Calculated properties

Task: estimate the r²SCAN+rVV10 result for triclinic C13H10N2O2 (space group P-1).
Answer: E_form -0.12 eV per atom

Q: What does r²SCAN give for rhombohedral Au1 Mg4 Rh3 (space group R-3m)?
A: The E_form is -0.55 eV per atom.

Task: estimate the SevenNet-0 (machine-learned potential) result for monoclinic Nb2 Pd1 Ta8 (space group C2/m).
Answer: E_form -0.09 eV per atom

Task: estimate the r²SCAN0 result for 1:2 ordered perovskite barium magnesium niobate.
Answer: E_form -3.25 eV per atom

Q: What does r²SCAN give for selenospinel CuRh2Se4?
A: The E_form is -0.48 eV per atom.

Task: estimate the r²SCAN+U+rVV10 result for monoclinic Cl6 Cr1 Mg1 Sn1 (space group Cc).
Answer: E_form -1.51 eV per atom

Q: What does r²SCAN give for hexagonal Pd5 Sr1 (space group P6/mmm)?
A: The E_form is -0.38 eV per atom.

Q: What does r²SCAN+rVV10 give for hexagonal Mn1 Rb6 Se4 (space group P63mc)?
A: The E_form is -1.28 eV per atom.

Task: estimate the HSE06+D3(BJ) result for LaH2I (space group R-3m) (remark: doubtful: it includes the strain energy of another functional's geometry).
Answer: E_form -1.24 eV per atom

Q: What does GGA-PBEsol give for CuAuZnGeTe4 (space group I-4)?
A: The E_form is -0.10 eV per atom.

Task: estimate the r²SCAN result for tetragonal Hf1 In3 Ti4 (space group P4/mmm).
Answer: E_form -0.21 eV per atom

Task: estimate the GGA-PBEsol result for cubic Cr1 Cu1 Fe4 (space group F-43m) (remark: doubtful).
Answer: E_form 0.18 eV per atom